We ran HSE12s on Nb11W (Cmmm) and found that its cell volume is 422.6 Å³ and its number of atoms in the cell is 24.